BeCu$_{2}$SiSe$_{4}$ in #121, substitutional As impurity at the Se site, 25% As substitution; r²SCAN; length of lattice vector a: 5.241 angstrom; c: 11.43 angstrom; ⟨d⟩ from the doped site to its 4 NNs: 2.310 angstrom; ΔV/V (per-atom volumes): -0.561 %
Ga$_{2}$TeSe in #46, -1.5% biaxial strain parallel to (001); GGA-PBEsol; strain energy per atom: 2.714 meV/atom; half-trace of the in-plane stress tensor (compression negative): -1.141 GPa
VMnCoAl in #99; r²SCAN; crystallographic density D$_{x}$: 6.77 g/cm³
Pd$_{3}$Sn$_{2}$P in #36; r²SCAN; Fermi-level DOS including spin-orbit effects: 0.30 per eV per atom